Calculated properties

| compound | symmetry | theory | remark | result |
|---|---|---|---|---|
| SrFeAlTiN2 | P21/m | PBEsol | the magnetic order is undecided | magnetic moment per formula unit 0.00 μB |
| RbBaBiF6 | P-6 | r²SCAN | - | M_tot per f.u. 0.00 Bohr magnetons |
| Li2CuNbS4 | P31 | r²SCAN | - | magnetic moment 0.00 μB/formula unit |
| Co13Pt3 | P-6m2 | PBEsol | - | magnetic moment 22.84 μB per formula unit |